r2SCAN+U predicts that RbTl2Ni2F7 in I4/mmm has a rubidium 4p occupation number per atom of 6.0, an occupied Rb 4p band centre relative to the VBM of -8.08 eV, a thallium 6s occupation number per atom of 1.8, an occupied Tl 6s band centre relative to the VBM of -2.22 eV, a thallium 6p occupation number per atom of 0.5 and an occupied Tl 6p band centre relative to the VBM of -3.15 eV.

DFT-PBEsol predicts that CuHg2As2O8 in P-1 has a formation energy of -0.9 eV atom⁻¹.

hybrid DFT (HSE06) predicts that the yttrium thorium oxide YTh3O8 in C2/m, no. 12 has a calculated E_g (direct) of 2.05 eV and a calculated SOC-corrected band gap of 1.85 eV.

DFT (r2SCAN) gives the calcium platinum arsenide CaPt5As in P4/mmm, no. 123 a platinum 5d occupation number per atom of 9.1, a centre of gravity of the occupied Pt 5d states with respect to the Fermi energy of -2.96 eV, an arsenic 4s occupation number per atom of 1.6, a centre of gravity of the occupied As 4s states with respect to the Fermi energy of -12.62 eV, an arsenic 4p occupation number per atom of 3.4 and a centre of gravity of the occupied As 4p states with respect to the Fermi energy of -5.63 eV.